DFT results

Compound & Space group & Functional & Result \\
\hline
Cd4PdS4 & #215 & r2SCAN & volume of the unit cell (Z = 1) 215.0 Å³ \\
Ta4NbVC3 & P3m1 & HISS & volume of the unit cell (Z = 1) 118.2 Å³; volume per atom 13.14 Å³ \\
In2SeS & P3m1 & r2SCAN+D3(BJ) & volume of the unit cell (8 atoms) 223.4 Å³ \\
zinc-blende CdTe & #216 & MACE-MPA-0+D3(BJ) (machine-learned potential) & volume of the unit cell 280.8 Å³; number of formula units Z 4 \\
RbCdHfF7 & Cmcm & r2SCAN & volume of the unit cell 640.4 Å³; number of atoms in the cell 40; volume per atom 16.01 Å³ \\
CsGa2AsS2 & P-4m2 & r2SCAN & volume of the unit cell 152.0 Å³; number of atoms in the cell 6 \\
rock-salt CdS & Fm-3m & HSE06 & volume of the unit cell (8 atoms) 162.7 Å³ \\
TaRuPt4 & #216 & r2SCAN & volume of the unit cell 387.1 Å³; number of atoms in the cell 24 \\
Y2RhAgC & #123 & r2SCAN & volume of the unit cell (5 atoms) 96.60 Å³ \\
L12 NiPt3 & - & r2SCAN & volume of the unit cell 57.20 Å³; number of formula units Z 1 \\
Ge2Si3C7 & #38 & optPBE-vdW & volume of the unit cell (Z = 2) 340.0 Å³ \\
2H-WSSe & - & rev-vdW-DF2 & volume of the unit cell 116.5 Å³; number of atoms in the cell 6; volume per atom 19.42 Å³ \\
Si39C41 & #119 & r2SCAN & volume of the unit cell (Z = 2) 1666 Å³ \\
ZrTiIr6 & #225 & TM & volume of the unit cell 471.9 Å³; number of formula units Z 4 \\
Lu3C & #71 & PET-OMat-S (machine-learned potential) & volume of the unit cell 185.0 Å³; number of formula units Z 2 \\
MgZnGe2O6 & R3 & SevenNet-l3i5 (machine-learned potential) & volume of the unit cell (hexagonal axes) 306.7 Å³; number of formula units Z 3 \\